Simulation summary

Calculations on Sc2Mo4Cu3C3 (#15) with DFT-r2SCAN yield a mean Bader atomic volume of scandium of 10.8 Å^3, a mean Bader atomic volume of molybdenum of 14.3 Å^3, a mean Bader atomic volume of copper of 16.7 Å^3 and a mean Bader atomic volume of carbon of 10.6 Å^3.

Calculations on GaRhMoO6 (#102) with DFT-r2SCAN yield a mean Bader atomic volume of gallium of 6.8 Å^3, a mean Bader atomic volume of rhodium of 11.5 Å^3, a mean Bader atomic volume of molybdenum of 8.6 Å^3 and a mean Bader atomic volume of oxygen of 11.3 Å^3.

Calculations on Fm-3m Xe(111) on I41/amd ThSiO4(100) with r2SCAN+rVV10 yield a W_sep of 0.248 J m⁻², a minimum atom–atom distance between film and substrate of 3.43 Å and a dipole-induced potential shift at the interface of -0.233 eV.

With DFT-r2SCAN, we obtain for SrLa4Zn5 (#123) a Drude plasma frequency of 3.54 eV, an rms Fermi velocity ⟨v_F²⟩^(1/2) of 4.10 ×10⁵ m/s, a ρ·λ of 18.6 ×10⁻¹⁶ Ω m², a ħω_p,min of 2.94 eV, a maximum Drude plasma frequency of 3.81 eV and a resistivity scaling figure of merit ρλ for the best axis of 15.9 ×10⁻¹⁶ Ω m².

With r2SCAN+rVV10, we obtain for P63/mmc WB2(0001) on P63/mmc InGaO3(0001) a minimum atom–atom distance between film and substrate of 2.02 Å and a dipole-induced potential shift at the interface of 0.48 eV.

With DFT-r2SCAN, we obtain for V5B6 (#51) a crystallographic density D_x of 5.59 g/cm^3, an energy relative to the most stable decomposition products of 9 meV per atom, an atomisation energy per atom of 6.39 eV/atom and a D(E_F) of 0.33 per eV per atom.

With r2SCAN + spin-orbit coupling, we obtain for electrons in CaAlF5 (P21/c) a peak τ-scaled power factor σS²/τ at 300 K of 3.1 ×10¹⁰ W/(m K² s), a peak τ-scaled power factor σS²/τ at 600 K of 8.8 ×10¹⁰ W/(m K² s) and a peak τ-scaled power factor σS²/τ at 900 K of 17 ×10¹⁰ W/(m K² s).

With DFT-HSE06, we obtain for K2PbCd2Te4 (C2/m) a calculated direct band gap of 2.04 eV, a calculated band-gap energy (incl. SOC) of 1.56 eV and a calculated minimum direct band gap with spin-orbit coupling of 1.74 eV.

With DFT-r2SCAN, we obtain for NZP-type CsHf2(PO4)3 a density-of-states mass of conduction electrons of 3.7 mₑ, an effective density of states in the conduction band at 300 K of 1.8e+20 cm⁻³, an energy separation to the next conduction band of 0.00 eV, an effective hole mass of 7.7 mₑ, a m_dh* of 6.4 mₑ and an effective density of states for holes at T = 300 K of 4.1e+20 cm⁻³.

Calculations on a Si-for-Ga substitution in ordered Ga0.5Al1.5O3 (#2) with DFT-HSE06 (remark: further charges may be stable) yield a (+1/0) defect level above the top of the valence band of 5.73 eV and a (+1/0) defect level below the bottom of the conduction band of 0.07 eV.

Calculations on orthorhombic SiB3 (010)/hexagonal CrSi2 (10-10) with r2SCAN+rVV10 yield a minimum atom–atom distance between film and substrate of 2.10 Å.

With DFT-HSE06, we obtain for a (10-10)-oriented surface of Mg8ZnN6 (#193) (Mg3N2-terminated, with Mg2ZnN2 beneath, from the bulk band edges) a conduction band minimum below the vacuum level of 2.6 eV.

Calculations on Rb3Na3MgBr8 (#166) with DFT-HSE06 yield a calculated bandgap of 5.3 eV.

Calculations on CuMn2CrO6 (C2/m) with DFT-r2SCAN yield a maximum local magnetic moment of 2.53 Bohr magnetons, a magnetic polarization J of 0.00 T and an energy change from FM to the most stable non-FM ordering of -10 meV per magnetic atom.

Calculations on Rb2RuBr4Cl2 (C2/m) with DFT-HSE06 yield a calculated direct band gap of 1.77 eV.

Calculations on a Nd-for-Ca substitution in Ca3AlP3 (#62) (site 4c at 0.07 0.25 0.1, in the growth that favours it most) with r2SCAN with HSE06 band edges yield an E_f(q = +1, E_F = E_VBM) of -0.76 eV and an E_f(q = 0, E_F = E_VBM) of 0.78 eV.

Calculations on the (10-10) surface of EuZnGe (P63/mmc) (ending in 2 Eu over ZnGe and, on the other side, ending in ZnGe over ZnGe) with DFT-r2SCAN yield an averaged surface energy E_surf of 1.26 J m⁻² and a mean direction-averaged surface stress (tensile positive) of 0.7 N/m.

With DFT-r2SCAN, we obtain for La7Pd3 (P63mc) a worst-axis resistivity scaling figure of merit ρ_0 × λ of 40.3 ×10⁻¹⁶ Ω m².

Calculations on Sc5SbSe4 (Immm) with DFT-r2SCAN yield an absorptive part ε_2 of the interband dielectric function averaged from 800 to 2500 nm of 6.4.

Calculations on LiScPtSn (#216) with PET-OMAD-S (machine-learned potential) yield a mean atomic volume of 17 Å³ per atom.

With perturbation theory (r2SCAN), we obtain for PbLa2Te4 (I-42d) a high-frequency dielectric constant used as input to AMSET of 12.5.

Calculations on Ni2MnTe3 (#11) with r2SCAN+rVV10 yield an interlayer slip barrier per unit area of 4.97 meV Å⁻² and an energy barrier for interlayer sliding at the more resistant gap if two exist of 4.97 meV Å⁻².

With DFT-HSE06, we obtain for AgCu2ThCl8 (#2) a calculated direct band gap of 0.98 eV and a calculated band-gap energy (incl. SOC) of 0.98 eV.

Calculations on n-type conduction in Y2Zr8O19 (#115) with r2SCAN + spin-orbit coupling yield an absolute Seebeck coefficient S(T = 600 K) at doping level N = 1e+18 cm⁻³ of -504 μV/K, an absolute Seebeck coefficient S(T = 600 K) at doping level N = 1e+19 cm⁻³ of -306 μV/K and an absolute Seebeck coefficient S(T = 600 K) at doping level N = 1e+20 cm⁻³ of -118 μV/K.

With DFT-r2SCAN, we obtain for Co2PtNiAlSi (#24) (-1.5% biaxial strain in the (100) plane, other dimensions held) a minimum optical phonon frequency ω_min at the Γ point (imaginary modes negative) of 95.85 cm⁻¹.

With vdW-DF2, we obtain for W4SO7 (#146) a ΔH_f of -1.7 eV/atom.

Calculations on Mn15SnO24 (#148) with r2SCAN+U yield a Fermi-level density of states of 0.098 per eV per atom.

Calculations on HfCoCuAl (#164) with DFT-r2SCAN yield a C11 of 245 GPa, a C12 of 84.7 GPa, a C13 of 88.2 GPa, a C33 of 258 GPa, a C44 of 75.0 GPa and a C14 of -3.1 GPa.

Calculations on C12H11IN2O (#2) with DFT-r2SCAN yield a r2SCAN gap without SOC of 3.19 eV.

Calculations on Fe4NiPd2Pt2 (#12) with DFT-r2SCAN yield a magnitude of e²qQ/h at the Pd site of 32.7 MHz and a highest Pd NQR frequency of 9.29 MHz.

Calculations on the O 1s core level of CaO2 (I4/mmm) with DFT-HSE06 yield an electron binding energy with the valence band edge E_v taken as zero of 529.21 eV.

Calculations on Ge4SbTe4 (#156) (temperature: 300, bands: hse06, carriers: electrons, doping: 19) with strained cells' levels (r2SCAN, without spin-orbit coupling) yield an electron DP constant of 2.8 eV.